Calculated properties

crystal & space group & case & theory & remark & result \\
\hline
H2Ba2SOI2 & Cm, monoclinic & - & r2SCAN+rVV10 & - & lowest optical phonon at the zone centre (negative if imaginary) 47.75 cm⁻¹ \\
Al2AsSb & R3m, rhombohedral & - & SG4 & - & lowest optical phonon at the zone centre (negative if imaginary) 52.67 cm⁻¹ \\
CrB-type MoB & - & +0.5% biaxial strain in the (010) plane & PET-OMat-S (machine-learned potential) & - & lowest optical phonon at the zone centre (negative if imaginary) 204.0 cm⁻¹ \\
InAl3P2Sb2 & Cm, monoclinic & +0.75% shear strain between [010] and [001] & DFT-PBEsol & - & lowest optical phonon at the zone centre (negative if imaginary) 41.58 cm⁻¹ \\
CdIn2PbO6 & R3, rhombohedral & - & SevenNet-l3i5 (machine-learned potential) & - & lowest optical phonon at the zone centre (negative if imaginary) 89.83 cm⁻¹ \\
Li2O & Fm-3m, cubic & +0.8% uniaxial strain along [110] & DFT-PBEsol & - & lowest optical phonon at the zone centre (negative if imaginary) 433.7 cm⁻¹; mean lattice thermal conductivity at 300 K 18.90 W/(m K); mean lattice thermal conductivity at 300 K with a single isotope of each element 19.45 W/(m K) \\
CdHg4Se5 & I-4m2, tetragonal & - & DFT-PBEsol & - & lowest optical phonon at the zone centre (negative if imaginary) 19.60 cm⁻¹; mean lattice thermal conductivity at 300 K 1.012 W/(m K); mean lattice thermal conductivity at 300 K with a single isotope of each element 1.015 W/(m K) \\
Co2NiSn & P4/mmm & - & DFT (LDA) & doubtful: it relaxed to a cell whose proportions differ from the given one's by over 8% & lowest optical phonon at the zone centre (negative if imaginary) 113.9 cm⁻¹ \\
Li2LaAlO4 & I-42m, tetragonal & - & HSEsol & - & lowest optical phonon at the zone centre (negative if imaginary) 190.4 cm⁻¹ \\
CsLi2RhCl6 & R-3, rhombohedral & - & MACE-MPA-0 (machine-learned potential) & - & lowest optical phonon at the zone centre (negative if imaginary) 42.15 cm⁻¹ \\
In2Al2P3Bi & Amm2, orthorhombic & - & PET-OMat-S (machine-learned potential) & - & lowest optical phonon at the zone centre (negative if imaginary) 37.11 cm⁻¹; mean lattice thermal conductivity at 300 K 8.112 W/(m K); mean lattice thermal conductivity at 300 K with a single isotope of each element 8.118 W/(m K) \\
SrSnF6 & R-3, rhombohedral & - & SevenNet-l3i5 (machine-learned potential) & - & lowest optical phonon at the zone centre (negative if imaginary) 56.89 cm⁻¹ \\